Compound & Space group & Case & Method & Remark & Result \\
\hline
Ag4RuO5 & P-1 & - & r2SCAN & - & density 6.75 g/cm³; energy above competing phases 50 meV/atom; cohesive energy 3.62 eV/atom \\
GaN(000-1) with a Mo2C overlayer & - & - & r2SCAN with HSE06 band edges & this method failed its lab check & electron barrier 1.17 eV; hole barrier 1.98 eV \\
(010) Gd4GeO8 surface & Pnma & top layer half a plane of O, then half a plane of Gd, half a plane of Gd, half a plane of O and O & r2SCAN & - & calculated gap at face 2.82 eV \\
Sc3Cu2Zn9 & Immm & - & r2SCAN & - & volume 15.6 Å³ per atom \\
Fe3Ru4Si & I4/mmm & - & HSE06 & - & density of states within about 0.4 eV of the Fermi level 0.520 states/eV per atom; largest spin moment on one atom 3.606 μB \\
Th3Ge & I-4 & no spin & r2SCAN & - & energy of formation -0.42 eV per atom \\
Ba6SrIr & C2/c & - & r2SCAN & - & magnetisation 0.021 T; spin polarisation at Fermi level -11 % \\
NaV2O4 & C2/c & - & r2SCAN+U & - & site moments (V) 1.17 μB \\
LaAlTe2 & Pm & at 600 K & r2SCAN+rVV10 & - & frequency below which heat is carried in 100 nm grains (50%) 59 cm-1; frequency below which heat is carried in 100 nm grains (90%) 112 cm-1 \\
WRh2Ir & Ama2 & - & r2SCAN & - & mean Bader charge (W) 1.20 e; mean Bader charge (Rh) -0.31 e; mean Bader charge (Ir) -0.58 e \\
Au4In & P21/c & - & r2SCAN & - & states at Fermi level with spin-orbit coupling 0.29 per eV per atom \\
La2PdPtCu & P21/m & - & r2SCAN & - & states at Fermi level with spin-orbit coupling 0.56 per eV per atom \\
(110) Ca2MgCrN4 surface & Pmn21 & top layer Mg, then CaN & r2SCAN & - & empty surface states below conduction bottom 0.27 eV; tensile surface stress averaged over directions 0.8 N/m \\
TaAu & P4/nmm & - & r2SCAN & - & lowest optical phonon at the zone centre (negative if imaginary) 47.10 cm⁻¹ \\
Se(10-10)/Ag3AsS4(110) junction & - & - & r2SCAN+rVV10 with HSE06 band edges & - & valence offset (film less substrate) 0.18 eV; conduction offset (film less substrate) 0.16 eV \\
SrMnGa2Ge & P4/mmm & - & r2SCAN & - & field gradient Vzz (Ge) -16.6 ×10²¹ V/m²; field gradient's asymmetry (Ge) 0.00; quadrupole coupling size (Ge) 78.9 MHz; highest NQR line (Ge) 13.1 MHz \\